DFT results

Calculations on InLa7 (Fm-3m) with r²SCAN yield a unscreened plasma energy of free electrons of 3.05 eV, a lowest plasmon of 9.64 eV, a plasmonic quality −ε1/ε2 at 633 nm of 0.76, a sunlight absorbed by an opaque piece of 25 %, a daylight through a 10 nm film of 20 % and a mean interband ε2 from 800 to 2500 nm of 72.

With r²SCAN, we obtain for Au6Sn2Sb (C2/m) a unscreened plasma energy of free electrons of 6.26 eV, a least unscreened plasma energy over polarisations of 5.16 eV, a lowest plasmon of 10.34 eV, a plasmonic quality −ε1/ε2 at 633 nm of 0.75, a sunlight absorbed by an opaque piece of 24 % and a daylight through a 10 nm film of 18 %.

Calculations on CrNi2Rh5 (I4/mmm) with r²SCAN yield a unscreened plasma energy of free electrons of 6.07 eV, a least unscreened plasma energy over polarisations of 5.64 eV, a lowest plasmon of 9.08 eV, a plasmonic quality −ε1/ε2 at 633 nm of 0.66, a sunlight absorbed by an opaque piece of 24 % and a daylight through a 10 nm film of 11 %.

With r²SCAN, we obtain for Al4La3 (Immm) a unscreened plasma energy of free electrons of 2.08 eV, a least unscreened plasma energy over polarisations of 1.51 eV, a lowest plasmon of 12.00 eV, a sunlight absorbed by an opaque piece of 46 %, a daylight through a 10 nm film of 25 % and a width of hyperbolic range of 0.00 eV.

Calculations on LaPd6As4 (P-6m2) with r²SCAN yield a unscreened plasma energy of free electrons of 3.38 eV, a least unscreened plasma energy over polarisations of 2.90 eV, a lowest plasmon of 14.68 eV, a plasmonic quality −ε1/ε2 at 633 nm of 0.16, a sunlight absorbed by an opaque piece of 43 % and a daylight through a 10 nm film of 38 %.

Calculations on Mg3IrAl3Si2 (P-62m) with r²SCAN yield a unscreened plasma energy of free electrons of 5.27 eV, a least unscreened plasma energy over polarisations of 5.15 eV, a lowest plasmon of 16.59 eV, a sunlight absorbed by an opaque piece of 45 %, a daylight through a 10 nm film of 20 % and a width of hyperbolic range of 0.00 eV.

Calculations on Al12Ni6Ba (R-3m) with r²SCAN yield a unscreened plasma energy of free electrons of 3.36 eV, a least unscreened plasma energy over polarisations of 3.17 eV, a lowest plasmon of 14.13 eV, a plasmonic quality −ε1/ε2 at 633 nm of 0.10, a sunlight absorbed by an opaque piece of 39 % and a daylight through a 10 nm film of 19 %.

Calculations on ZnIr3 (I4/mmm) with r²SCAN yield a unscreened plasma energy of free electrons of 5.13 eV, a least unscreened plasma energy over polarisations of 4.06 eV, a plasmonic quality −ε1/ε2 at 633 nm of 0.13, a sunlight absorbed by an opaque piece of 33 %, a daylight through a 10 nm film of 11 % and a width of hyperbolic range of 0.00 eV.

Calculations on In2Cu3Ca (Cmcm) with r²SCAN yield a unscreened plasma energy of free electrons of 4.77 eV, a least unscreened plasma energy over polarisations of 4.38 eV, a lowest plasmon of 11.27 eV, a plasmonic quality −ε1/ε2 at 633 nm of 0.47, a sunlight absorbed by an opaque piece of 28 % and a daylight through a 10 nm film of 23 %.

Calculations on CuPdLa (P-6m2) with r²SCAN yield a unscreened plasma energy of free electrons of 4.04 eV, a least unscreened plasma energy over polarisations of 3.43 eV, a lowest plasmon of 9.70 eV, a sunlight absorbed by an opaque piece of 44 %, a daylight through a 10 nm film of 27 % and a width of hyperbolic range of 0.00 eV.

With r²SCAN, we obtain for In3Pt12Ti (P4/mmm) a unscreened plasma energy of free electrons of 3.49 eV, a least unscreened plasma energy over polarisations of 2.94 eV, a lowest plasmon of 23.24 eV, a sunlight absorbed by an opaque piece of 38 %, a daylight through a 10 nm film of 11 % and a width of hyperbolic range of 0.00 eV.

Calculations on ScHfIrPd (F-43m) with r²SCAN yield a unscreened plasma energy of free electrons of 4.99 eV, a lowest plasmon of 12.71 eV, a plasmonic quality −ε1/ε2 at 633 nm of 0.67, a sunlight absorbed by an opaque piece of 42 %, a daylight through a 10 nm film of 50 % and a mean interband ε2 from 800 to 2500 nm of 34.

With r²SCAN, we obtain for Ca6Bi2ON (Fm-3m) a unscreened plasma energy of free electrons of 2.78 eV, a lowest plasmon of 6.94 eV, a sunlight absorbed by an opaque piece of 71 %, a daylight through a 10 nm film of 77 % and a mean interband ε2 from 800 to 2500 nm of 6.3.

Calculations on Ga2Pt2ZrSr (P-3m1) with r²SCAN yield a unscreened plasma energy of free electrons of 4.12 eV, a least unscreened plasma energy over polarisations of 3.04 eV, a lowest plasmon of 13.11 eV, a sunlight absorbed by an opaque piece of 48 %, a daylight through a 10 nm film of 33 % and a width of hyperbolic range of 0.01 eV.

With r²SCAN, we obtain for Sc2C (P-31m) a unscreened plasma energy of free electrons of 1.92 eV, a least unscreened plasma energy over polarisations of 1.76 eV, a lowest plasmon of 15.21 eV, a sunlight absorbed by an opaque piece of 57 %, a daylight through a 10 nm film of 40 % and a width of hyperbolic range of 0.00 eV.

Calculations on SnInPd (F-43m) with r²SCAN yield a unscreened plasma energy of free electrons of 7.10 eV, a lowest plasmon of 13.17 eV, a sunlight absorbed by an opaque piece of 31 %, a daylight through a 10 nm film of 14 % and a mean interband ε2 from 800 to 2500 nm of 18.

With r²SCAN, we obtain for GaLi2 (Cmcm) a unscreened plasma energy of free electrons of 5.45 eV, a least unscreened plasma energy over polarisations of 4.55 eV, a lowest plasmon of 12.36 eV, a sunlight absorbed by an opaque piece of 46 %, a daylight through a 10 nm film of 30 % and a width of hyperbolic range of 0.00 eV.

Calculations on NiCa2AsN (P4/mmm) with r²SCAN yield a unscreened plasma energy of free electrons of 4.62 eV, a least unscreened plasma energy over polarisations of 1.76 eV, a lowest plasmon of 9.32 eV, a sunlight absorbed by an opaque piece of 53 % and a width of hyperbolic range of 1.64 eV.